Compound & Functional & Remark & Result & measured \\
\hline
C (111) [Fd3̄m]/Si (111) [Fd3̄m] heterointerface & r2SCAN+rVV10 with HSE06 band edges & - & band offset CBM(C) − CBM(Si) 3.25 eV & C on Si: Schottky barrier for electrons 0.52 eV (single crystal, graphene contact on flat n-type Si, zero bias, ideality factor 3.9, interfacial insulating layer likely, Richardson plot) \\
MoS₂ (0001) [P6₃/mmc]/4H SiC (0001)A heterointerface & r2SCAN+rVV10 & this method missed its lab check & band offset CBM(MoS₂) − CBM(SiC) -1.01 eV & - \\